{"compound": "wurtzite MgS", "space_group": "P63mc", "method": "DFT-r2SCAN", "cell volume V (4 atoms) [Å³]": 90.29}
{"compound": "BaPdGe2", "space_group": "Pmmn", "method": "r²SCAN+rVV10", "cell volume V (Z = 2) [Å³]": 190.6}
{"compound": "Cr8Sn", "space_group": "I4/mmm", "method": "PET-OMat-S (machine-learned potential)", "cell volume V (Z = 2) [Å³]": 227.5, "volume per atom [Å³]": 12.64}
{"compound": "Zr4CoNi3Bi4", "space_group": "P-43m", "method": "MACE-MPA-0 (machine-learned potential)", "cell volume V [Å³]": 244.4, "number of atoms in the cell": 12}
{"compound": "mercuric telluride (HgTe)", "space_group": "F-43m", "method": "SG4", "cell volume V (Z = 4) [Å³]": 276.5}
{"compound": "Ni2AlO4", "space_group": "Fd-3m", "method": "DFT-PBEsol", "cell volume V (Z = 8) [Å³]": 523.3, "volume per atom [Å³]": 9.345}
{"compound": "Al5BNP3As2", "space_group": "Pm", "method": "DFT-r2SCAN", "cell volume V (Z = 1) [Å³]": 212.3}
{"compound": "ordered Zr0.5Ti0.5O2", "space_group": "I-4m2", "method": "DFT (LDA)", "cell volume V [Å³]": 150.1, "number of atoms in the cell": 12, "volume per atom [Å³]": 12.51}
{"compound": "NbW3S3Se5", "space_group": "P3m1", "method": "rev-vdW-DF2", "cell volume V (12 atoms) [Å³]": 238.1, "volume per atom [Å³]": 19.85}
{"compound": "LiMnP", "space_group": "Pnma", "method": "DFT-r2SCAN", "cell volume V (Z = 4) [Å³]": 194.6}
{"compound": "K3Cu2O4", "space_group": "Cmcm", "method": "DFT-r2SCAN", "cell volume V [Å³]": 586.4, "number of atoms in the cell": 36}
{"compound": "Fr2LiPuBr6", "space_group": "Fm-3m", "method": "r²SCAN+rVV10", "cell volume V [Å³]": 1382, "number of atoms in the cell": 40}
{"compound": "MgCdSe2", "space_group": "R-3m", "method": "DFT-r2SCAN", "cell volume V (hexagonal axes) [Å³]": 261.5, "number of formula units Z": 3}
{"compound": "orthorhombic CaHfO3", "space_group": "Pnma", "method": "DFT-HSE06", "cell volume V (Z = 4) [Å³]": 254.4}
{"compound": "Rb2AgF3", "space_group": "Immm", "method": "r²SCAN+SOC", "cell volume V (Z = 2) [Å³]": 232.8}
{"compound": "In2Al2As3Sb", "space_group": "Fmm2", "method": "AM05", "cell volume V [Å³]": 876.5, "number of formula units Z": 4}
{"compound": "LaHf4N6", "space_group": "C2/m", "method": "DFT-r2SCAN", "cell volume V (22 atoms) [Å³]": 301.6}
{"compound": "V10Os", "space_group": "C2/m", "method": "DFT-r2SCAN", "cell volume V [Å³]": 291.4, "number of formula units Z": 2}
{"compound": "PbGeP2", "space_group": "I-42d", "method": "r²SCAN-L", "cell volume V (Z = 4) [Å³]": 382.3}
{"compound": "WTe3O12", "space_group": "Pmm2", "method": "rVV10", "cell volume V (16 atoms) [Å³]": 197.8}
{"compound": "delta′-dititanium nitride", "space_group": "I41/amd", "method": "HSE12s", "cell volume V [Å³]": 147.2, "number of formula units Z": 4}
{"compound": "CaPdAl", "space_group": "P4/nmm", "method": "DFT-HSE06", "cell volume V [Å³]": 130.5, "number of atoms in the cell": 6}
{"compound": "CaRhZn4", "space_group": "Pmma", "method": "DFT-r2SCAN", "cell volume V (12 atoms) [Å³]": 212.8}
{"compound": "ordered UGa1.5Al0.5", "space_group": "P-6m2", "method": "DFT-r2SCAN", "cell volume V (6 atoms) [Å³]": 128.9}
{"compound": "As3N5", "space_group": "C2/c", "method": "DFT-HSE06", "cell volume V (Z = 4) [Å³]": 485.7, "volume per atom [Å³]": 15.18}
{"compound": "CeCoSi3", "space_group": "I4mm", "method": "DFT-r2SCAN", "cell volume V [Å³]": 160.3, "number of atoms in the cell": 10}
{"compound": "Pb2NbSnO6", "space_group": "P4/mmm", "method": "DFT-PBEsol", "cell volume V (Z = 1) [Å³]": 134.6}
{"compound": "WTa2Al8", "space_group": "C2/m", "method": "DFT-r2SCAN", "cell volume V [Å³]": 340.9, "number of formula units Z": 2}
{"compound": "MgSc2Hf", "space_group": "R-3m", "method": "SevenNet-0 (machine-learned potential)", "cell volume V (hexagonal axes) [Å³]": 287.4, "number of atoms in the cell": 12}
{"compound": "SiGeN2O", "space_group": "Cc", "method": "PBE+D3(BJ)", "cell volume V [Å³]": 257.5, "number of atoms in the cell": 20}
{"compound": "Hf2V5Ni3", "space_group": "P2/m", "method": "DFT-r2SCAN", "cell volume V (30 atoms) [Å³]": 420.3, "volume per atom [Å³]": 14.01}
{"compound": "Ta2NbRuN4", "space_group": "Pmm2", "method": "DFT-PBEsol", "cell volume V [Å³]": 83.96, "number of atoms in the cell": 8, "volume per atom [Å³]": 10.50}